Calculated properties

[HISS] InAg2Gd (P4/mmm, tetragonal), 67% unlike-species pairs, P4/mmm ordering (remark: doubtful: it includes the strain energy of another functional's geometry): energy relative to the Fm-3m order = 189.5 meV/atom